Computed values

Li5PaS5 in C2/m by r2SCAN → volume 20.4 Å3/atom
Zn2Ga2Sn2Sb5P in C2 by PBEsol → electronic DOS in a window of about ±0.4 eV centered on the Fermi energy 0.127 states/eV per atom
AgCuGa2Te2Se2 in C2, N on Te's site, in the growth that favours it most by r²SCAN+rVV10 with HSE06 band edges → E_form (EF at midgap) 2.17 eV
germanium-tellurium-selenium glass (15 at.% Ge, 50 at.% Te and 35 at.% Se) by r²SCAN with HSE06's shift (remark: a learned potential made the glass) → refractive index at 1550 nm 3.505
BaB2Se4 in No. 9 by r²SCAN+rVV10 and r²SCAN (remark: signs depend on the cell's orientation) → piezoelectric charge constant (d11) 3.2 pC/N, piezoelectric charge constant (d12) -9.9 pC/N, piezoelectric charge constant (d13) 7.7 pC/N, piezoelectric charge constant (d15) 17.2 pC/N, piezoelectric charge constant (d24) -5.6 pC/N, piezoelectric charge constant (d26) -16.8 pC/N
plutonium monoantimonide in No. 123 by r²SCAN+rVV10 → imaginary part of the interband dielectric function at 0.5 eV 33, imaginary part of the interband dielectric function at 0.75 eV 26, imaginary part of the interband dielectric function at 1 eV 24, imaginary part of the interband dielectric function at 1.25 eV 23, imaginary part of the interband dielectric function at 1.5 eV 25, imaginary part of the interband dielectric function at 2 eV 18
MoSnO4 in No. 198, (001) in-plane biaxial strain of +3% by r²SCAN+SOC → E_strain 3.476 meV per atom, ⟨σ∥⟩ (tension positive) 0.978 GPa
SrPdBi2O6 in R3 by WC → theoretical largest energy gap near the Fermi level 0.894 eV, theoretical HOMO-LUMO energy gap ΔEHL 0.894 eV